1T-GeI2; r²SCAN; effective hole mass mh* along the direction of largest mass: 1.15 m_0; VB1–VB2 splitting at the VBM: 1.03 eV; minimum interband spacing to the next-higher band over near-edge electron states: 0.35 eV; smallest energy separation to the next band among states near the valence band maximum: 0.85 eV; r2SCAN mean effective mass m* of the heavier carrier type: 1.13 m_0; ⟨m*⟩(heavier carrier)/⟨m*⟩(lighter carrier) in r2SCAN: 3.15
Cd3(BO3)2 (R-3c); r²SCAN+rVV10; effective hole mass mh* along the direction of largest mass: 43.96 m_0; VB1–VB2 splitting at the VBM: 0.01 eV; minimum interband spacing to the next-higher band over near-edge electron states: 2.89 eV; smallest energy separation to the next band among states near the valence band maximum: 0.00 eV; splitting between the spin-up and spin-down conduction band minima: 0.00 eV; magnitude of the exchange splitting of the valence band edge: 0.00 eV
KInTe2 (I-4m2); r²SCAN+rVV10; effective hole mass mh* along the direction of largest mass: 6.11 m_0; VB1–VB2 splitting at the VBM: 1.36 eV; minimum interband spacing to the next-higher band over near-edge electron states: 1.37 eV; smallest energy separation to the next band among states near the valence band maximum: 0.86 eV
Cs2AuScI6 (Fm-3m); r²SCAN+rVV10; effective hole mass mh* along the direction of largest mass: 0.60 m_0; VB1–VB2 splitting at the VBM: 0.00 eV; minimum interband spacing to the next-higher band over near-edge electron states: 0.65 eV; smallest energy separation to the next band among states near the valence band maximum: 0.00 eV
CuInSi2As4 (I-4); r²SCAN+rVV10; effective hole mass mh* along the direction of largest mass: 0.47 m_0; VB1–VB2 splitting at the VBM: 0.14 eV; minimum interband spacing to the next-higher band over near-edge electron states: 0.13 eV; smallest energy separation to the next band among states near the valence band maximum: 0.07 eV; averaged effective mass of the heavier carrier type (electron or hole): 0.41 m_0; electron–hole directional contrast: 2.1
HgGeSe3 (C222); r²SCAN+rVV10; effective hole mass mh* along the direction of largest mass: 1.81 m_0; VB1–VB2 splitting at the VBM: 0.30 eV; minimum interband spacing to the next-higher band over near-edge electron states: 0.98 eV; smallest energy separation to the next band among states near the valence band maximum: 0.23 eV
CdZnSi2O6 (C2/c); r²SCAN; effective hole mass mh* along the direction of largest mass: 15.48 m_0; VB1–VB2 splitting at the VBM: 0.38 eV; minimum interband spacing to the next-higher band over near-edge electron states: 2.51 eV; smallest energy separation to the next band among states near the valence band maximum: 0.13 eV; splitting between the spin-up and spin-down conduction band minima: 0.00 eV; magnitude of the exchange splitting of the valence band edge: 0.00 eV
Ac2MgSnO6 (R-3); r²SCAN; effective hole mass mh* along the direction of largest mass: 2.47 m_0; VB1–VB2 splitting at the VBM: 0.27 eV; minimum interband spacing to the next-higher band over near-edge electron states: 0.73 eV; smallest energy separation to the next band among states near the valence band maximum: 0.08 eV; splitting between the spin-up and spin-down conduction band minima: 0.00 eV; magnitude of the exchange splitting of the valence band edge: 0.00 eV